Computed values

Q: What does DFT-PBEsol give for AgYBaSe3 in Cmcm, No. 63 (+2% isotropic strain within the (001) plane)?
A: The energy difference ΔE with respect to the unstrained lattice is 6.113 meV per atom and the average in-plane normal stress (+ tensile, − compressive) is 1.942 GPa.

Task: estimate the r2SCAN+rVV10 result for VNbMgO2F8 in Cm, No. 8 (+2.4% strain applied along the [100] axis).
Answer: energy difference ΔE with respect to the unstrained lattice 1.201 meV per atom and uniaxial stress (tension positive) 1.095 GPa

Task: estimate the DFT-PBEsol result for Ga2SbS4 in I4/m, No. 87 (+2.4% isotropic strain within the (001) plane).
Answer: energy difference ΔE with respect to the unstrained lattice 3.815 meV per atom and average in-plane normal stress (+ tensile, − compressive) 0.939 GPa

Q: What does rev-vdW-DF2 give for Ge2Sb2Se5 in P-3m1, No. 164 (+0.5% strain applied along the [1-100] axis)?
A: The energy difference ΔE with respect to the unstrained lattice is 0.134 meV per atom and the uniaxial stress (tension positive) is 0.301 GPa.

Task: estimate the PET-OMat-S+D3(BJ) (machine-learned potential) result for InN in F-43m (+0.8% biaxial strain in the (001) plane).
Answer: energy difference ΔE with respect to the unstrained lattice 0.857 meV per atom and average in-plane normal stress (+ tensile, − compressive) 1.092 GPa

Task: estimate the DFT-PBEsol result for HgZn2CdSSe3 in Cm (+0.75% biaxial strain in the (001) plane).
Answer: energy difference ΔE with respect to the unstrained lattice 0.637 meV per atom and average in-plane normal stress (+ tensile, − compressive) 0.557 GPa

Task: estimate the MACE-MPA-0 (machine-learned potential) result for orthorhombic Re2U (+2% isotropic strain within the (001) plane).
Answer: energy difference ΔE with respect to the unstrained lattice 13.85 meV per atom and average in-plane normal stress (+ tensile, − compressive) 5.971 GPa

Task: estimate the MACE-MPA-0 (machine-learned potential) result for Cu2SrO3 in Cmmm, No. 65 (+3% axial strain along [001] at fixed cross-section).
Answer: energy difference ΔE with respect to the unstrained lattice 3.511 meV per atom and uniaxial stress (tension positive) 2.588 GPa

Task: estimate the GFN1-xTB (tight binding) result for Al2InP3 in Imm2, No. 44 (-1.2% isotropic strain within the (001) plane).
Answer: energy difference ΔE with respect to the unstrained lattice 1.984 meV per atom and average in-plane normal stress (+ tensile, − compressive) -1.167 GPa

Task: estimate the MACE-MPA-0+D3(BJ) (machine-learned potential) result for CdI2-type VI2 in P-3m1 (+3% uniaxial strain along [1-100], other dimensions held).
Answer: energy difference ΔE with respect to the unstrained lattice 5.854 meV per atom and uniaxial stress (tension positive) 1.901 GPa

Q: What does mBEEF give for L12-ordered CuAu3 (+1% isotropic strain within the (110) plane)?
A: The energy difference ΔE with respect to the unstrained lattice is 0.676 meV per atom and the average in-plane normal stress (+ tensile, − compressive) is 1.709 GPa.

Q: What does DFT (r2SCAN) give for Li2CdSnS4 in I-42m (-1.5% biaxial strain in the (001) plane)?
A: The energy difference ΔE with respect to the unstrained lattice is 1.885 meV per atom and the average in-plane normal stress (+ tensile, − compressive) is -0.902 GPa.